DFT results

| Crystal | Symmetry | Functional | Result |
|---|---|---|---|
| AgSb$_2$Se$_6$ | P$\bar{3}$1m | r2SCAN+rVV10 | modulus of elasticity in shear 14 GPa; Young's modulus 39 GPa |
| Mg$_7$Au$_2$Sn | I4/mmm | r2SCAN meta-GGA | modulus of elasticity in shear 29.2 GPa; Young's modulus 74.7 GPa; Poisson's ratio (μ) 0.28; density 5.22 g/cm^3; bulk modulus 56.5 GPa; A$_U$ 0.21 |
| Mg$_2$Au$_6$Ga | P4$_2$/mnm | r2SCAN meta-GGA | modulus of elasticity in shear 21.1 GPa; Young's modulus 59.8 GPa; Poisson's ratio (μ) 0.42; density 14 g/cm^3; bulk modulus 119 GPa; A$_U$ 0.51 |
| V$_4$GaSn | P4/mmm | r2SCAN meta-GGA | modulus of elasticity in shear 89.0 GPa; Young's modulus 214 GPa; Poisson's ratio (μ) 0.20; density 7.13 g/cm^3; bulk modulus 118 GPa; A$_U$ 0.25 |
| RuPtAl2 | Fm-3m | r2SCAN meta-GGA | modulus of elasticity in shear 115 GPa; Young's modulus 294 GPa; Poisson's ratio (μ) 0.28; density 10.7 g/cm^3; bulk modulus 222 GPa; A$_U$ 0.07 |
| Li$_8$NbO$_6$ | P$\bar{1}$ | r2SCAN meta-GGA | modulus of elasticity in shear 67 GPa; Young's modulus 166 GPa |
| CaNi$_2$O$_4$ | Pnma | r2SCAN+U | modulus of elasticity in shear 56 GPa; Young's modulus 151 GPa |
| Ta$_2$AgB$_3$ | P$\bar{3}$m1 | r2SCAN+rVV10 | modulus of elasticity in shear 116 GPa; Young's modulus 296 GPa |